formula & space group & system & theory & remark & result \\
\hline
skutterudite IrP3 & Im-3 & Ge on P's site & HSE & - & ε(0/1-) − E_v 0.00 eV; E_c − ε(0/1-) 0.72 eV \\
Cu3Ag & P-1 & - & r²SCAN & - & V/N 13.0 A^3/atom \\
Na3Tl3CaI8 & R-3m & - & r²SCAN+rVV10 & - & u_rms of Na along c at 298 K 0.201 Å; Na RMS displacement ⊥ c at 298 K 0.181 Å; u_rms of Tl along c at 298 K 0.168 Å; Tl RMS displacement ⊥ c at 298 K 0.199 Å; u_rms of Ca along c at 298 K 0.163 Å; Ca RMS displacement ⊥ c at 298 K 0.160 Å \\
amorphous HfO2 & - & interstitial K, mean over sites & HSE & this method failed its lab check; a learned potential made the glass; the carrier often lies away from the defect & ε(1+/0) − E_v 4.83 eV; E_c − ε(1+/0) 0.83 eV \\
NiGaO3 & R3c & - & r²SCAN+U & - & V/N 9.4 A^3/atom \\
Ce4PaO10 & I4/mmm & - & r²SCAN & - & formation energy from the elements -3.83 eV atom⁻¹ \\
La2ZnAl3 & P6_3/mmc & - & r²SCAN & - & calculated energy band gap 0.00 eV \\
BaAgO2 & P4/mmm & - & GGA-PBEsol & - & formation energy from the elements -1.51 eV atom⁻¹ \\